Computed values

AFQMC on cohesion (against r2SCAN) predicts that ZrSn₂O₆ (P3̄1m, trigonal) has a change in cohesive energy on going from DFT to auxiliary-field QMC of 0.07 eV atom⁻¹.